monoclinic Sr3In2Cl8 (space group C2/m)
functional: r2SCAN+rVV10
energy offset between the first and second valence bands: 0.16 eV

tetragonal Ba2HfTe2S2 (space group I4/mmm)
functional: r2SCAN+rVV10
energy offset between the first and second valence bands: 0.08 eV